Crystal	Symmetry	Theory	Result
ScAl3N4	Pm-3m	r2SCAN	unit cell volume 73.56 Å³; number of formula units Z 1
cesium molybdenum sodium fluoride Cs2MoNaF6	Fm-3m	r2SCAN	unit cell volume (Z = 4) 689.4 Å³
Mg3In	R-3m	r2SCAN	unit cell volume (hexagonal axes, Z = 12) 1065 Å³
WMoTe4	P-3m1	vdW-DF-cx	unit cell volume 304.8 Å³; number of formula units Z 2
ordered Mg0.5Zn0.5O	R-3m	PBEsol	volume of the unit cell (hexagonal axes) 114.3 Å³; number of atoms in the cell 12
D019 Fe3Ge	-	PBEsol	volume of the conventional unit cell (8 atoms) 91.80 Å³
Ge3Si	P3m1	RPBE	unit cell volume 94.05 Å³; number of formula units Z 1
calcium strontium tin oxide CaSrSn2O6	P4/mmm	rigid-ion Morse (force field)	volume of the unit cell 132.0 Å³; number of formula units Z 1; volume per atom 13.20 Å³